Computed values

1. K₂SnBi₂ [Ibam, #72]: DFT (PBE) volume of the conventional unit cell (20 atoms) 881.4 Å³, volume per atom 44.07 Å³
2. Mo₃ReS₆Se₂ [P3m1, #156]: PBE+D3(BJ) unit cell volume 211.9 Å³, number of formula units Z 1
3. K2SiOTe2 [Cmc21]: DFT (r2SCAN) cell volume 774.0 Å³, number of formula units Z 4
4. Sc₂VC₂N [P6₃/mmc, #194]: DFT (r2SCAN) unit-cell volume 130.6 Å³, number of atoms in the cell 12
5. CsCuAlF₆ [Imma, #74]: DFT (r2SCAN) cell volume 515.5 Å³, number of formula units Z 4
6. Ge5C [P-62m]: MACE-MPA-0 (machine-learned potential) unit cell volume 230.7 Å³, number of formula units Z 2
7. La2MnCrO6 [P-1]: DFT (r2SCAN) unit cell volume 238.8 Å³, number of atoms in the cell 20, volume per atom 11.94 Å³
8. Cu₃(OH)₂F₄ [P2₁/c, #14]: r²SCAN+U conventional cell volume (Z = 2) 220.4 Å³
9. ZrVMn [Imma, #74]: DFT (PBE) unit cell volume (Z = 4) 185.0 Å³
10. NiAu₂In₄ [R3̄m, #166]: DFT (PBEsol) unit cell volume (hexagonal axes, Z = 3) 441.2 Å³
11. KAgHfF₆ [P312, #149]: DFT (r2SCAN) unit cell volume (Z = 1) 165.2 Å³
12. paratellurite (TeO₂): HSEsol unit cell volume 173.2 Å³, number of formula units Z 4
13. Sc3P2S [P-3m1]: DFT (r2SCAN) volume of the unit cell 110.9 Å³, number of atoms in the cell 6
14. Ga₄GeP₂Se [I4̄2m, #121]: DFT (r2SCAN) volume of the conventional unit cell (Z = 2) 350.3 Å³
15. Sn5ZnP2BiAs [Amm2]: DFT (PBEsol) conventional cell volume (20 atoms) 517.7 Å³, volume per atom 25.89 Å³
16. Nb₂CN [P3m1, #156]: DFT (r2SCAN) unit-cell volume (4 atoms) 54.54 Å³
17. Ti2Sn [I4/mmm]: DFT (r2SCAN) cell volume V 109.4 Å³, number of atoms in the cell 6, volume per atom 18.23 Å³
18. Ba₆IrN [C2/m, #12]: r²SCAN+rVV10 volume of the conventional unit cell 700.0 Å³, number of atoms in the cell 16
19. AsP₂BrO₈ [C2/m, #12]: DFT (r2SCAN) cell volume V (Z = 2) 336.2 Å³
20. Al₂B₅N₆P [R3m, #160]: DFT (r2SCAN) unit cell volume (hexagonal axes) 336.3 Å³, number of atoms in the cell 42
21. Sn₅Ge₄Si [I4̄, #82]: optB86b-vdW unit cell volume 583.9 Å³, number of atoms in the cell 20
22. Ag₂Al₃ [C2/m, #12]: EAM (force field) (remark: doubtful: it relaxed to a cell whose proportions differ from the given one's by over 8%) volume of the conventional unit cell 166.7 Å³, number of formula units Z 2
23. CsNa3Pb4Br12 [Im-3]: r²SCAN+rVV10 volume of the conventional unit cell (40 atoms) 1402 Å³, volume per atom 35.04 Å³
24. PbSiSb2 [R3m]: rev-vdW-DF2 cell volume (hexagonal axes) 421.5 Å³, number of formula units Z 3
25. CoMg [Pm3̄m, #221]: DFT (LDA) unit-cell volume 25.80 Å³, number of formula units Z 1
26. 1T-NbSe₂ [P3̄m1, #164]: r²SCAN+rVV10 conventional cell volume 66.09 Å³, number of formula units Z 1
27. GdPdHg [P6̄2m, #189]: DFT (r2SCAN) volume of the conventional unit cell 196.5 Å³, number of formula units Z 3
28. KIr₄GaAl₂Ge [P4/nmm, #129]: DFT (r2SCAN) cell volume V (Z = 2) 312.3 Å³
29. V2Se3 [P1]: DFT (r2SCAN) cell volume (10 atoms) 210.4 Å³
30. Co₃Ni₂Ga [C2/m, #12]: DFT (r2SCAN) cell volume 266.6 Å³, number of formula units Z 4
31. CaAlSi [I4₁md, #109]: SevenNet-l3i5 (machine-learned potential) volume of the unit cell 266.4 Å³, number of formula units Z 4, volume per atom 22.20 Å³
32. γ-Ti₃O₅: r²SCAN+U volume of the conventional unit cell 348.8 Å³, number of atoms in the cell 32